Computed values

6H SiC(0001)B/tetragonal HfO2(101) interface | r²SCAN+rVV10 | ideal work of separation 2.25 J/m² | shortest distance across the interface 1.47 Å | interface dipole (ID) 0.93 eV
GaAlTe2 (P-6m2) | hybrid DFT (HSE06) | calculated E_gap 1.47 eV
NaCa2ReO6 (P21/c) | DFT (r2SCAN) | average QTAIM atomic volume of Na 7.5 Å3 | average QTAIM atomic volume of Ca 11.8 Å3 | average QTAIM atomic volume of Re 8.4 Å3 | average QTAIM atomic volume of O 14.1 Å3
ScMgPd2Al4 (Amm2, No. 38) | DFT (r2SCAN) | average QTAIM charge of Sc 1.56 e | average QTAIM charge of Mg 1.59 e | average QTAIM charge of Pd -3.42 e | average QTAIM charge of Al 0.92 e
HfV2Ag2 (Cmcm, No. 63) | DFT (r2SCAN) | Hf–neighbour distance averaged over the 8 closest atoms 2.791 Å
Ca2Ni3AlP4 (P-4m2, No. 115) | DFT (r2SCAN) | unscreened Drude plasma energy 3.14 eV | lowest of the three principal unscreened plasma energies 1.98 eV | lowest plasmon energy ħω_pl 17.82 eV | fraction of incident sunlight absorbed by an opaque specimen 53 % | luminous transmittance of a 10 nm thick film 39 % | spectral extent of optical hyperbolicity 0.00 eV
CaLaPuN3 (P21/m, No. 11) | r²SCAN shifted to the HSE06 gap | RI at 589 nm (along c) 2.70 | refractive index nb at 589 nm 3.96 | refractive index along the a axis at 589 nm 3.99
CoTi2Cu2 (P-3m1, No. 164) | DFT-PBEsol | crystallographic density Dx 7.127 g/cc | average nearest-neighbour interatomic distance 2.533 Å | lattice parameter a 2.716 Å | lattice constant c 10.28 Å | ⟨dNN⟩ (Ti site, 12-fold coordination) 2.657 Å
Zn2AlPSe2 (Cmc21) | r²SCAN+rVV10 | calculated E_gap 2.57 eV
Y2Rh2In3 (C2/m, No. 12), (001) facet, terminated by In over In and, on the other side, terminated by Y over Rh | DFT (r2SCAN) | γ_avg 1.22 J/m² | mean surface stress (fxx + fyy)/2 (tension positive) 0.8 N/m
ScRuIrSi2 (I-4m2, No. 119) | DFT (r2SCAN) | Ir–Si nearest-neighbor distance 2.35 Å | Ru–Si nearest-neighbor distance 2.35 Å | Sc–Si nearest-neighbor distance 3.10 Å
YbFeGe (C2/m, No. 12) | DFT (r2SCAN) | largest spin magnetic moment in an atom-centered sphere 2.77 Bohr magnetons
Ba3O(O2)2 (I4mm, No. 107) | hybrid DFT (HSE06) | calculated min. direct gap 3.24 eV | calculated SOC-corrected band gap 2.99 eV
AsS2, free-standing 2D crystal | DFT (r2SCAN) | electron affinity 3.71 eV
BaPt2InSn (P4/nmm), 119Sn Mössbauer spectrum | DFT (r2SCAN) | isomeric shift of Sn referred to CaSnO3 or SnO2 1.85 mm/s | Sn Mössbauer ΔEQ 0.63 mm/s | electric field gradient (EFG) Vzz at tin nuclei -7.64 ×10²¹ V/m² | Sn-site field-gradient asymmetry parameter 0.00
SrCaMnTe3 (Cmcm, No. 63) | r²SCAN+rVV10 (remark: has imaginary modes) | largest imaginary phonon frequency -20 cm⁻¹ | frequency of the highest phonon mode 227 cm⁻¹ | highest LO phonon frequency at Γ 227 cm⁻¹
PtSeTe (P21/m, No. 11) | OFR2 | electronic DOS in a window of about ±0.2 eV centered on the Fermi energy 0.329 states/eV per atom
Ta deposited on ZnS(001) | DFT (r2SCAN) | γ_int 0.124 J/m²
SrVO3 (I4/mcm, No. 140) | r²SCAN+U | magnetic moment 0.00 μB/atom
K2PbHgF6 (P4mm, No. 99) | DFT (r2SCAN) | Hg–F nearest-neighbor distance 2.27 Å | Pb–F nearest-neighbor distance 2.28 Å | K–F nearest-neighbor distance 2.74 Å
K4BeF6 (Cc, No. 9) | DFT (r2SCAN) | average QTAIM charge of K 0.89 e | average QTAIM charge of Be 1.77 e | average QTAIM charge of F -0.89 e
TiZn3Ga3 (R-3m, No. 166) | DFT (r2SCAN) | absorption cross section per particle volume (C_abs/V) for a small sphere immersed in water, 400 to 700 nm 9.9 μm²/μm³ | absorption cross section per particle volume (C_abs/V) for a small sphere immersed in water, 700 to 1350 nm 5.2 μm²/μm³
In2BiAs (I-42d, No. 122) | DFT (r2SCAN) | bulk elastic modulus 45 GPa
CaPb (P4/mmm, No. 123), (110) facet, 20.1 Å thick film | DFT-PBEsol | vacuum work function 3.10 eV